First-principles data

r²SCAN+U run on RuNi2Na3O6 in C2/m, No. 12 finished: bulk modulus B = 122 GPa
r2SCAN run on Os2TmK3O9 in P-3m1, No. 164 (remark: 4f levels left out) finished: computed Eg = 0.0 eV
SOGGA run on PuNa3O4 in Fmmm, No. 69 finished: magnetic moment per atom = 0.4 μB per atom
r2SCAN run on RhIr3 in P63/mmc, No. 194, (0001) face, 11.0 Å film finished: N(E) within ~0.2 eV of EF = 1.331 states/eV per atom
r2SCAN run on Ho4GeSi3 in Pmm2 finished: G = 69 GPa, tensile modulus = 167 GPa
r2SCAN run on CaMgIn3 in I-4m2 finished: bare plasma frequency ωpl = 4.49 eV, Fermi-surface rms average of vF = 9.70 ×10⁵ m/s, λ × ρ0 = 24.4 ×10⁻¹⁶ Ω m², ωp,min = 3.27 eV, plasma frequency along the direction where it is highest = 4.99 eV, figure of merit ρλ along the optimal transport axis = 20.1 ×10⁻¹⁶ Ω m²
r2SCAN run on NpRb2Cs3O6 in C2/m, No. 12 finished: hull distance = 0.0 meV atom⁻¹, cohesion energy = 4.24 eV/atom, mass density = 5.64 g/cc, formation energy per atom including spin-orbit coupling = -2.197 eV/atom
r2SCAN run on Pb3Pt2RhCe2Ca in Amm2, No. 38 finished: avg. Bader vol. (Ca) = 13.8 Å3, avg. Bader vol. (Ce) = 20.6 Å3, avg. Bader vol. (Rh) = 21.3 Å3, avg. Bader vol. (Pt) = 28.3 Å3, avg. Bader vol. (Pb) = 26.3 Å3
r2SCAN run on GdNa2Cl5 in Pnma, No. 62 finished: nearest-neighbour bond length d(Gd–Cl) = 2.70 Å, nearest-neighbour bond length d(Na–Cl) = 2.94 Å
r2SCAN run on CaScLi2Ga2 in P-3m1 finished: cell length a = 4.531 Å, unit-cell parameter c = 6.988 Å, mass density = 3.185 g/cc, average nearest-neighbor distance = 2.789 Å, d_min(Li–first shell) = 2.618 Å, longest Li–X distance (X = first-shell neighbor) = 3.326 Å
r2SCAN run on Ca3SeS2 in Immm, No. 71 finished: G = 40.5 GPa, tensile modulus = 98.6 GPa, negative ratio of transverse to axial strain = 0.22, mass density = 3.02 g/cc, bulk modulus (K) = 57.9 GPa, universal elastic anisotropy (AU) = 0.24
r2SCAN run on IrMgO4 in P21/c, No. 14 finished: Ir 5d PDOS at EF (states/eV/Ir atom) = 0.22, O 2p PDOS at EF (states/eV/O atom) = 0.092
r²SCAN+rVV10 run on pilsenite (Bi4Te3), (0001) face, outermost layer Te, subsurface Bi finished: WF = 4.7 eV
r2SCAN run on FeZr2Sc in Pnma, No. 62 finished: largest spin magnetic moment in an atom-centered sphere = 1.48 μB, relative energy of the lowest-lying non-altermagnetic spin structure (lowest altermagnet taken as zero) = -9.3 meV per magnetic atom
HSE06 + SOC run on olivine-type magnesium thioaluminate, holes finished: maximum power factor per unit relaxation time (PF/τ) at 300 K = 18 ×10¹⁰ W/(m K² s), maximum power factor per unit relaxation time (PF/τ) at 600 K = 39 ×10¹⁰ W/(m K² s), maximum power factor per unit relaxation time (PF/τ) at 900 K = 48 ×10¹⁰ W/(m K² s)
r²SCAN+rVV10 run on KScI4 in C2/c finished: hull distance = 61 meV atom⁻¹, cohesion energy = 3.29 eV/atom, mass density = 3.32 g/cc, formation energy per atom including spin-orbit coupling = -1.444 eV/atom